DFT results

Crystal  Space group  System  Method  Remark  Result  experiment
Si2C3H6Cl4  P-1  -  r²SCAN+rVV10  -  electron effective mass 1.50 mₑ  -
monoclinic Cs3Au2Br11  P21/c  (010)-oriented surface, top layer Br, then half a layer of Br, Br, Cs, Br, Br, Au, half a layer of Br and Cs  r²SCAN+rVV10  -  surface relaxation Δz of the outer Br atoms (relative to the slab center, outward positive) -0.11 Å  -
triclinic Li2ZnW2O8  P-1  -  r²SCAN shifted to the HSE06 gap  -  long-wavelength limit of the optical refractive index n∞ 2.11; ion-clamped dielectric constant 4.45; optical constant n at 589 nm 2.16; birefringence in the long-wavelength limit 0.106; optical birefringence at 589 nm 0.118; Abbe number 30  -
AgAsOF4  P21/c  -  r2SCAN meta-GGA  -  splitting of the top two valence bands 0.00 eV  -
CaPt6B2  P6/mmm  -  PET-OMAD-S (machine-learned potential)  -  formation energy -0.6 eV/atom  -
Ag2Bi2Al2S3Cl8  P-62c  -  r²SCAN+rVV10 and r²SCAN  -  vibrational frequency with the highest IR intensity 524 cm^-1; band strength A of the most intense IR absorption 1322 km/mol; summed IR intensity ΣI_IR 3932 km/mol; maximum polar-mode LO frequency ωLO 564 cm^-1  -
Ti2CrGe2  P4/mbm  -  r2SCAN meta-GGA  -  compression modulus 121 GPa  -
tetragonal Sr2AgAu4Ga3  P-4m2  -  r2SCAN meta-GGA  -  hyperbolic bandwidth 0.00 eV; average interband dielectric loss factor ε″ over the 800–2500 nm band 33  -
tetragonal FePd3Pt12  P4/mmm  -  r2SCAN meta-GGA  -  plasma energy ħω_p 5.53 eV; root mean square (RMS) electron velocity on the Fermi surface 3.71 ×10⁵ m/s; λ × ρ0 7.17 ×10⁻¹⁶ Ω m²; minimum plasma frequency 4.93 eV; maximum plasma energy ħω_p 5.81 eV; electrical resistivity times electron mean free path (ρ·λ) for transport along the best axis 6.56 ×10⁻¹⁶ Ω m²  -
monoclinic BeAs2  C2/c  -  r²SCAN with spin–orbit coupling  The undoped crystal's own electrons and holes change the coefficient by 10 μV/K or more up to 10¹⁸ per cm³ at 600 K and up to 10¹⁹ at 900 K, and the second set's often at heavier doping and lower temperature too. Those values hang on the gap, and on giving electrons and holes the same relaxation time. r2SCAN usually makes a gap too narrow. HSE06 gives these bands a gap of 0.92 eV  Seebeck coefficient S (undoped, DOS scattering, 300 K) 813 μV K⁻¹; Seebeck coefficient S (undoped, DOS scattering, 600 K) 374 μV K⁻¹; Seebeck coefficient S (undoped, DOS scattering, 900 K) 232 μV K⁻¹  -
hexagonal Y2AgAuO4  P-6m2  -  r2SCAN meta-GGA  -  Frohlich constant for electrons 1.67; electron polaron binding energy 92 meV; electron polaron effective mass 1.2 mₑ; mean polar LO phonon energy 55 meV  -
BaMn2Sn2  I4/mmm  -  r2SCAN meta-GGA  -  pressure derivative of the highest mode frequency 4.7 cm-1/GPa; mode Grüneisen parameter γ of the highest optical phonon 1.21; lowest mode Grüneisen constant from 50 cm-1 upwards 1.21; B 49 GPa  -
4H-SiC  -  P interstitial defect  r²SCAN with HSE06 band edges  further charges may be stable  spectral width of the emission at T = 300 K (h⁺ capture, initial q = -1) 0.50 eV  -
P-4m2 InGaP2(112) [zincblende (110)] on P63/mmc MoS2(0001)  -  -  r²SCAN+rVV10 with HSE06 band edges  -  valence band offset ΔEv (positive if lower in MoS2) 0.166 eV; conduction band offset ΔEc (positive if lower in MoS2) 0.500 eV  -
tetragonal Be2Si4C5  P42/nmc  -  r2SCAN meta-GGA  -  volume 9 Å³/atom  -
tetragonal Ti4CoNi  P4/mmm  -  r2SCAN meta-GGA  -  reflectance at 450 nm 52 %; reflectance at 550 nm 57 %; reflectance at 633 nm 56 %; reflectance at 650 nm 56 %  -
orthorhombic TbNiIn2  Cmcm  -  r2SCAN meta-GGA  -  pressure derivative of the highest mode frequency 3.6 cm-1/GPa; mode Grüneisen parameter γ of the highest optical phonon 1.64; lowest mode Grüneisen constant from 50 cm-1 upwards 1.5; B 89 GPa  -
monoclinic ZrO2  -  defect pair of Ti substituting for Zr and Si substituting for Zr  r2SCAN meta-GGA  -  Eb ((Si(Zr)-Ti(Zr))⁺ formed from Si(Zr)⁺ + Ti(Zr)⁰, energy released on pairing) 0.38 eV; Eb ((Si(Zr)-Ti(Zr))⁰ formed from Si(Zr)⁰ + Ti(Zr)⁰, energy released on pairing) 0.27 eV; Eb ((Si(Zr)-Ti(Zr))⁻ formed from Si(Zr)⁰ + Ti(Zr)⁻, energy released on pairing) 0.35 eV  -
sulvanite Cu3VS4  P-43m  -  r2SCAN meta-GGA  -  average QTAIM charge of Cu 0.53 e; average QTAIM charge of V 1.48 e; average QTAIM charge of S -0.77 e  -
rhombohedral Na2Hg(CO3)2  R-3  -  r2SCAN meta-GGA  -  C15 -1.7 GPa  -
rhombohedral ScNi12B6  R-3m  -  r2SCAN meta-GGA  -  unscreened intraband plasma energy 3.28 eV; lowest principal unscreened plasma frequency 3.16 eV; lowest plasmon frequency 13.46 eV; plasmonic quality factor −ε1/ε2 at 633 nm 0.27; percentage of solar radiation absorbed by an opaque slab 41 %; visible transmittance T_vis at a film thickness of 10 nm 30 %  -
monoclinic PbMnIn2Br6  P21/c  -  r²SCAN+U+rVV10  -  energy above the convex hull 40 meV atom⁻¹; density 5.14 g/cm3; ΔEf with SOC -0.922 eV/atom  -
chalcopyrite-type ZnGeP2  -  -  HSE06 with spin-orbit coupling where it matters, averaged at 300 K  -  avg. mh* at the HSE06 level 0.43 mₑ  hole mass 0.5 m_e (chalcopyrite)
AlS  R-3m  -  r²SCAN+rVV10  -  valence-band hole effective mass within the ab plane 5.2 mₑ; hole effective mass along the c axis 0.27 mₑ  -
rhombohedral Sr2IrGa  R3m  -  r²SCAN+rVV10  -  Ir–Ga nearest-neighbor distance 2.48 Å; Sr–Ga nearest-neighbor distance 3.23 Å; Sr–Ir nearest-neighbor distance 3.23 Å  -
amorphous Al41La30Y21Hf8 oxide  -  -  r²SCAN+rVV10  a learned potential made the glass  average Born dynamical charge of aluminum 2.70 e; average Born dynamical charge of hafnium 4.57 e; average Born dynamical charge of lanthanum 4.02 e; average Born dynamical charge of oxygen -2.25 e; average Born dynamical charge of yttrium 3.68 e  -
monoclinic Rb3UPu2Se6  C2/m  -  r²SCAN+rVV10  -  formation energy -1.8 eV/atom  -
monoclinic CuCr2O5  C2/c  -  r²SCAN+U  -  formation energy -1.6 eV/atom  -
monoclinic Sc2FeC2  C2/m  (001)-oriented surface, film 10.8 angstroms in thickness  r2SCAN meta-GGA  -  electron work function 3.0 eV  -
hexagonal Tb6FeSb2  P-62m  -  r2SCAN meta-GGA  -  volume 27 Å³/atom  -
tetragonal KMgBi  P4/nmm  hole transport  r²SCAN with spin–orbit coupling  The undoped crystal's own electrons and holes change the coefficient by 10 μV/K or more up to 10¹⁸ per cm³ at 600 K and up to 10¹⁹ at 900 K, and the second set's often at heavier doping and lower temperature too. Those values, of which some even have their sign reversed, hang on the gap, and on giving electrons and holes the same relaxation time. r2SCAN usually makes a gap too narrow. HSE06 gives these bands a gap of 0.46 eV  Seebeck coefficient S at T = 600 K and doping concentration 1e+18 cm⁻³ 475 μV K⁻¹; Seebeck coefficient S at T = 600 K and doping concentration 1e+19 cm⁻³ 322 μV K⁻¹; Seebeck coefficient S at T = 600 K and doping concentration 1e+20 cm⁻³ 137 μV K⁻¹; Seebeck coefficient S at T = 600 K and doping concentration 1e+21 cm⁻³ 60 μV K⁻¹  -
(BixV1−x)2Te3 (x = 0.875)  R-3m  chemically disordered alloy  r²SCAN+rVV10  -  formation energy -0.3 eV/atom  -